First-principles data

We ran PBEsol on the ordered Mg0.4Cd0.6Te (100) surface (space group No. 5) (film 20.4 angstroms in thickness) and found that its surface IP is 5.28 eV.
When the (100) surface plane of BaAg2O2 (barium silver oxide) (space group No. 141) (outermost layer a half-occupied layer of Ag, subsurface BaAgO2, from the bulk band edges) is calculated with HSE06, the surface IP is 4.67 eV.
When the (20-1) surface plane of Ag2HfTe3 (silver hafnium telluride) (space group No. 12) (outermost layer Te, subsurface Te and HfTe, from the bulk band edges) is calculated with HSE06, the surface IP is 5.26 eV.
We ran r2SCAN on the (010) surface of CaScO(BO3) (space group Pnma) (ending in half a plane of CaScO(BO3) over CaScO(BO3), from the bulk band edges) and found that its surface IP is 5.42 eV.
When the rhombohedral K2Sn2O3 (01-12) surface (outermost layer a half-occupied layer of K2O, subsurface Sn2O2, from the bulk band edges) is calculated with HSE06, the surface IP is 2.67 eV.
We ran r²SCAN+rVV10 on the alpha-NaVO3 (110) surface and found that its surface IP is 7.19 eV.
When the (100) surface of orthorhombic LuFeO3 (space group Pnma) (8.3 Å film) is calculated with HSE06, the surface IP is 6.01 eV.
We ran HSE06 on the BaSi6ON8 (110) surface (space group No. 44) (outermost layer a half-occupied layer of Ba, subsurface N, from the bulk band edges) and found that its surface IP is 5.60 eV.